monoclinic Sr2NiWO6 (strontium nickel tungstate) (C2/m) was studied in r2SCAN+U, where its slope of Eg versus pressure equals -13.4 meV/GPa, its theoretical band-gap deformation potential dE_g/d ln V equals 2.08 eV, its theoretical rate of change of the minimum vertical gap with the natural logarithm of volume equals 2.25 eV, its volume dependence of the magnetic moment, ∂ln m/∂ln V equals -0.02 and its bulk modulus −V(∂P/∂V) equals 155 GPa. tetragonal MnCsF4 (P4/n) was studied in r2SCAN+U, where its cesium 5p occupation number per atom equals 6.0, its occupied Cs 5p band center relative to the valence band maximum equals -6.33 eV, its manganese 3d occupation number per atom equals 4.8, its occupied Mn 3d band center relative to the valence band maximum equals -3.59 eV, its fluorine 2p occupation number per atom equals 5.7 and its occupied F 2p band center relative to the valence band maximum equals -3.60 eV. monoclinic Au2Sr2Ge (C2/m) was studied in r²SCAN, where its partial DOS of Sr 4d states at EF per eV and Sr atom equals 0.35, its partial DOS of Au 5d states at EF per eV and Au atom equals 0.088, its partial DOS of Ge 4s states at EF per eV and Ge atom equals 0.013 and its partial DOS of Ge 4p states at EF per eV and Ge atom equals 0.85. Within HSE, monoclinic MoCuBa2O6 (C2/m) is found to have a maximum magnitude of the atomic-sphere moment μ(Cu) of 0.73 Bohr magnetons. Ba3Ga3Si (Imm2) was studied in r²SCAN, where its silicon 3p occupation number per atom equals 3.3 and its silicon 3p band centre (filled states only, Fermi level at zero) equals -2.27 eV. orthorhombic RhAsS (Pca21) was studied in r²SCAN, where its 11 component of the elastic stiffness tensor in Voigt notation equals 337 GPa, its 12 component of the elastic stiffness tensor in Voigt notation equals 63.7 GPa, its 13 component of the elastic stiffness tensor in Voigt notation equals 65.7 GPa, its 22 component of the elastic stiffness tensor in Voigt notation equals 339 GPa, its 23 component of the elastic stiffness tensor in Voigt notation equals 62.9 GPa and its 33 component of the elastic stiffness tensor in Voigt notation equals 340 GPa. Within r²SCAN, cubic HgY (Pm-3m) is found to have an average frequency weighted by the Y partial VDOS of 114 1/cm and an average frequency weighted by the Hg partial VDOS of 54 1/cm. Within HSE, the (110) facet of monoclinic Co2Na7RbO6 (C2/m) (terminated by half a plane of Rb over Na, from the bulk band edges) is found to have a surface EA of 0.31 eV. Within r²SCAN, monoclinic TiSi2O6 (C2/c) (evaluated at temperature T = 300 K) is found to have a phonon frequency at 50% of cumulative κ_lat (grain size 100 nm) of 125 1/cm and a phonon frequency at 90% of cumulative κ_lat (grain size 100 nm) of 347 1/cm. Within r2SCAN with spin–orbit coupling, hole-type charge carriers in rhombohedral Bi6O8S (R-3) is found to have a S at carrier concentration 1e+18 cm⁻³ and T = 600 K of 764 μV/K, a S at carrier concentration 1e+19 cm⁻³ and T = 600 K of 565 μV/K, a S at carrier concentration 1e+20 cm⁻³ and T = 600 K of 368 μV/K and a S at carrier concentration 1e+21 cm⁻³ and T = 600 K of 172 μV/K. Within r²SCAN, HfRhPdCu (Pmmm) is found to have a 11 component of the elastic stiffness tensor in Voigt notation of 289 GPa, a 12 component of the elastic stiffness tensor in Voigt notation of 173 GPa, a 13 component of the elastic stiffness tensor in Voigt notation of 150 GPa, a 22 component of the elastic stiffness tensor in Voigt notation of 285 GPa, a 23 component of the elastic stiffness tensor in Voigt notation of 136 GPa and a 33 component of the elastic stiffness tensor in Voigt notation of 276 GPa. Within r2SCAN+rVV10 shifted to the HSE06 gap, triclinic C8H16N2O12Se2V2 (P-1) is found to have a photon energy at which the direct absorption coefficient reaches 1 μm⁻¹ of 3.68 eV, a theoretical energy difference ΔE (absorption onset minus band gap) of 0.00 eV, a photon energy at which the direct absorption coefficient reaches 10 μm⁻¹ of 3.69 eV, a direct optical absorption coefficient α at λ = 589 nm of 0.00 per μm and an ideal solar cell efficiency for a 0.5 μm thick absorber with direct absorption only of 0.5 %. Experimentally, Zn3(PO4)2 (monoclinic) has a density of 4 g/cm³ (288 K). monoclinic Zn3(PO4)2 (zinc phosphate) (C2) was studied in HSE, where its theoretical direct band gap equals 5.18 eV, its mass density equals 3.69 g/cm3 and its energy relative to the most stable decomposition products equals 48 meV/atom. Within r2SCAN+rVV10 with HSE06 band edges, monolayer PdSe2 on Cr(110) (remark: the sheet didn't stay whole; this method failed a lab check: a barrier's change between two contacts, against spectra) is found to have an n-type Schottky barrier height of 1.123 eV and a p-type Schottky barrier height of 1.122 eV. Within HSE06+D3, trigonal S (sulfur) (P3221) (+3% (11-20) biaxial strain) (remark: doubtful) is found to have an electron band mass of 0.82 m₀. Fm-3m Al(111) on R-3c ZnCO3(10-14) was studied in r2SCAN+rVV10 with HSE06 band edges (remark: this method failed a lab check: a barrier's change between two metals on one substrate), where its n-type Schottky barrier height equals 1.76 eV and its p-type Schottky barrier height equals 4.08 eV. Within r²SCAN, HoBi2O4Br (P4/mmm) (at 300 K) is found to have a median mean free path of heat-carrying phonons of 38 nm, a median velocity of the phonons responsible for heat conduction of 2.1 km/s and a median τ of heat-carrying phonons of 18 ps. Within r2SCAN+rVV10, orthorhombic Bi2PbCaRb2 (Ibam) is found to have an occupied Bi 6s band center relative to the valence band maximum of -10.52 eV, a bismuth 6p occupation number per atom of 4.3 and an occupied Bi 6p band center relative to the valence band maximum of -1.83 eV. Within r2SCAN+U shifted to the HSE06 gap, β-sodium titanium pyrophosphate is found to have a refractive index at 589 nm in a direction 3° from the a axis of 1.66, an index of refraction along b at a wavelength of 589 nm of 1.69 and a refractive index (589 nm, nearly ⊥ ab plane) of 1.69. Within r²SCAN, tetragonal MgGeN2 (magnesium germanium nitride) (I-42d) (-2.4% (110) biaxial strain) is found to have a strain energy of 13.32 meV/atom and an average in-plane stress (σxx + σyy)/2 (tensile > 0) of -7.355 GPa. CrMnZn (Imm2) was studied in r²SCAN, where its saturation magnetic polarisation Js equals 0.076 T and its spin polarization at EF equals -35 %. Sr3As2 (Pnma) was studied in r2SCAN+rVV10, where its 11 component of the elastic stiffness tensor in Voigt notation equals 62.9 GPa, its 12 component of the elastic stiffness tensor in Voigt notation equals 28.2 GPa, its 13 component of the elastic stiffness tensor in Voigt notation equals 22.8 GPa, its 22 component of the elastic stiffness tensor in Voigt notation equals 79.7 GPa, its 23 component of the elastic stiffness tensor in Voigt notation equals 23.3 GPa and its 33 component of the elastic stiffness tensor in Voigt notation equals 64.2 GPa. orthorhombic Ir3Si4 (Pnma) (evaluated at temperature T = 300 K) was studied in r²SCAN, where its frequency at 50% cumulative lattice thermal conductivity equals 63 1/cm and its frequency at 90% cumulative lattice thermal conductivity equals 138 1/cm. cubic C(110) on a B6P(10-11) substrate was studied in r2SCAN+rVV10 with HSE06 band edges, where its conduction band step from B6P to C equals 2.74 eV. Within r2SCAN+rVV10 shifted to the HSE06 gap, monoclinic InZnTlCl4 (P21/m) is found to have a photon energy at which the direct absorption coefficient reaches 1 μm⁻¹ of 4.10 eV, a theoretical energy difference ΔE (absorption onset minus band gap) of 0.20 eV, a photon energy at which the direct absorption coefficient reaches 10 μm⁻¹ of 4.48 eV, a direct optical absorption coefficient α at λ = 589 nm of 0.00 per μm and an ideal solar cell efficiency for a 0.5 μm thick absorber with direct absorption only of 0.0 %. Within DD-RSH-CAM, Li incorporated on the Zn sublattice in rhombohedral Zn5Se4S (R3m) (Wyckoff position 3a (0, 0, 0)) (remark: further charges may be stable) is found to have a (+/-) charge transition level above the VBM of 0.12 eV and a (+/-) charge transition level below the CBM of 2.96 eV. Within r2SCAN+rVV10, IrTaO5 (P21/c) is found to have an E_f of -1.91 eV/atom. Within DFT-LDA, orthorhombic PtAgMo (Cmmm) is found to have a V/N of 15.1 Å³ per atom. Within r²SCAN, the (11-3) surface of La2NiCu2 (C2/m) (no spin) is found to have a surface energy γ of 0.94 J/m^2. orthorhombic Mg2Ca4Ba (Cmmm) was studied in r²SCAN, where its EFG Vzz (Ba) equals 1.36 ×10²¹ V/m², its Ba-site field-gradient asymmetry parameter equals 0.36, its modulus of the barium nuclear quadrupole coupling e²Qq/h equals 7.75 MHz, its highest Ba NQR frequency equals 3.96 MHz, its EFG Vzz (Mg) equals -0.89 ×10²¹ V/m² and its Mg-site field-gradient asymmetry parameter equals 0.05. orthorhombic NbCs3Te2S2 (Fmm2) was studied in r2SCAN+rVV10, where its bulk modulus equals 14 GPa. HfZr4VN6 (P3m1) was studied in GGA-PBEsol (remark: not the ground state; doubtful), where its bulk modulus equals 276 GPa.